DFT results

| Formula | Symmetry | Case | Theory | Result |
|---|---|---|---|---|
| alpha-mercury(I) molybdate | - | - | an independent-particle absorption spectrum (r2SCAN, shifted to HSE06's gap) | theoretical absorption onset relative to the band gap 0.12 eV; Δn at 589 nm 0.637; refractive index n (λ = 589 nm) 2.67 |
| SrZrO3 | Pnma | gap: HSE06, wavelength: 589, thickness: 500 | an independent-particle absorption spectrum (r2SCAN, shifted to HSE06's gap) | theoretical absorption onset relative to the band gap 0.18 eV; refractive index n (λ = 589 nm) 2.02; Δn at 589 nm 0.010 |